In<sub>4</sub>AlGaP<sub>2</sub>As<sub>4</sub> [Cm, monoclinic]
functional: PBEsol+D3
remark: doubtful: it includes the strain energy of another functional's geometry
excess enthalpy over a mechanical mixture of P3m1 In<sub>2</sub>AlPAs<sub>2</sub> and P3m1 In<sub>2</sub>GaPAs<sub>2</sub>: 0.748 meV/atom

MgHfPd<sub>2</sub>Bi<sub>2</sub> [I-42d, tetragonal]
functional: HSE06 + spin-orbit coupling
Seebeck coefficient S (undoped, DOS scattering, 300 K): 32 μV K⁻¹
Seebeck coefficient S (undoped, DOS scattering, 600 K): 31 μV K⁻¹
Seebeck coefficient S (undoped, DOS scattering, 900 K): 39 μV K⁻¹

Ta<sub>2</sub>NbRu<sub>6</sub>Pt<sub>3</sub> [C2/m, monoclinic], at 4 GPa
functional: HSEsol
mean atomic volume: 14.1 Å^3/atom

Tl<sub>2</sub>HfBr<sub>2</sub>I<sub>4</sub> [C2/m, monoclinic]
functional: AM05
calculated bandgap energy: 2.14 eV